First-principles data

DFT (r2SCAN) predicts that intermetallic Sc4Ru2RhIn [R-3m] has an electrons per atom (filled shells, In 5s) of 1.2, a band centre from the Fermi level (filled shells, In 5s) of -6.38 eV, an electrons per atom (filled shells, In 5p) of 2.6 and a band centre from the Fermi level (filled shells, In 5p) of -2.48 eV.